formula	symmetry	theory	lowest plasma frequency ω_p along any direction [eV]	maximum plasma frequency over all directions [eV]	rms Fermi velocity [10⁵ m/s]	resistivity scaling figure of merit ρ_0 × λ [10⁻¹⁶ Ω m²]	minimum ρλ over the transport axes [10⁻¹⁶ Ω m²]	ρλ figure of merit along the least favorable axis [10⁻¹⁶ Ω m²]
MgIrAl2	P42/mnm	DFT (PBE)	1.81	1.96	2.63	55.2	45.2	62.1
CaMgPd	Pnma, #62	DFT (r2SCAN)	4.12	4.75	6.56	16.9	15.2	19.7
ZrNi₄Be₈	I4/mmm, #139	DFT (PBE)	4.47	5.30	3.77	9.1	7.7	10.0